Calculated properties

Calculations on an Ir_{La}⁰ center (4-fold site) in La3IrAu intermetallic (#63) (30 atoms per supercell) with DFT-r2SCAN yield a density of states within about 0.4 eV of the Fermi level of 0.820 states/eV per atom.